Crystal & Space group & System & Method & Result & observed \\
\hline
Os4Al13 & C2/m & - & DFT-r2SCAN & modulus of elasticity in shear 88.9 GPa; Young modulus 225 GPa; Poisson coefficient 0.27; ρ 7.11 g/cm3; bulk modulus 160 GPa; elastic anisotropy index Aᵁ 0.39 & - \\
Pd3Cu2Ag3 & Immm & - & DFT-r2SCAN & reflectivity at 450 nm 53 %; reflectivity at 550 nm 58 %; reflectivity at 633 nm 61 %; reflectivity at 650 nm 62 % & - \\
Pd3AuZn6 & P21/m & - & DFT-r2SCAN & free-carrier plasma frequency 6.24 eV; root mean square (RMS) electron velocity on the Fermi surface 8.44 ×10⁵ m/s; λ × ρ0 11.3 ×10⁻¹⁶ Ω m²; lowest free-carrier plasma energy 4.91 eV; largest principal plasma frequency 7.67 eV; ρλ along the most favorable axis 8.11 ×10⁻¹⁶ Ω m² & - \\
skutterudite cobalt triarsenide & - & - & DFT-HSE06 & theoretical energy band gap 0.49 eV & band gap 0.18 eV (skutterudite, polycrystal, hot-pressed, resistivity) \\
Sc6CrS8 & I4/mmm & - & DFT-r2SCAN & formation energy from the elements -2.00 eV/atom & - \\
Au3CuIn2 & P3m1 & lattice fixed to that of Au3AgIn2 & DFT-PBEsol & density of electronic states g(E) within roughly 0.2 eV on either side of the Fermi level 0.345 states/eV per atom & - \\
Ca2(BO3)F & Pnma & - & DFT-r2SCAN & modulus of elasticity in shear 41 GPa; Young modulus 106 GPa & - \\
Co8BC3 & C2/m & collinear AFM, moments changing sign from one (010) plane to the next & HSE12 & density of electronic states g(E) within roughly 0.4 eV on either side of the Fermi level 0.150 states/eV per atom; spin polarization near the Fermi level -17.57 %; max. atomic spin moment ms 1.672 μ_B & - \\